DFT results

When a film of SrO(100) on Bi₂GeTe₄(0001) is calculated with r2SCAN+rVV10 with HSE06 band edges, the band offset CBM(film) − CBM(substrate) is 4.13 eV.

When a film of Ba₄Ta₂O₉(0001) on Sb₂TeSe₂(0001) is calculated with r2SCAN+rVV10 with HSE06 band edges, the band offset CBM(film) − CBM(substrate) is 5.12 eV.